Calculations on C7H10N2O6 (P2_1, No. 4) with r2SCAN+rVV10 shifted to the HSE06 gap yield a refractive index for 589 nm light polarised parallel to the b-axis of 1.52, an index of refraction for 589 nm light polarized perpendicular to the bc-plane of 1.68 and a refractive index nc at 589 nm of 1.73.
Calculations on PtBaS6 (P-1, No. 2) with r2SCAN+rVV10 yield a dE_g/dP of -23.9 meV/GPa, a calculated bandgap volume deformation potential αV of 0.50 eV, a calculated rate of change of the minimum vertical gap with the natural logarithm of volume of -0.49 eV and a bulk modulus under hydrostatic loading of 21.1 GPa.